Computed values

AgIn4Sn (space group Fddd, no. 70); DFT (r2SCAN); electrons per atom (filled shells, Sn 5s) 1.6; band centre from the Fermi level (filled shells, Sn 5s) -6.58 eV; electrons per atom (filled shells, Sn 5p) 2.4; band centre from the Fermi level (filled shells, Sn 5p) -2.97 eV